r²SCAN+rVV10 predicts that cubic MgTe (space group F-43m) has a theoretical aV (lowest direct gap) of -4.84 eV and a bulk modulus (K) of 38.6 GPa. DFT (r2SCAN) predicts that Cs3AlO3 (space group P21/c) has a theoretical aV (lowest direct gap) of -5.75 eV and a bulk modulus (K) of 22.8 GPa. DFT (r2SCAN) predicts that monoclinic Sm₃Si₂O₆Cl₅ (space group C2/m) (remark: 4f levels left out) has a theoretical aV (lowest direct gap) of -2.14 eV and a bulk modulus (K) of 50.0 GPa.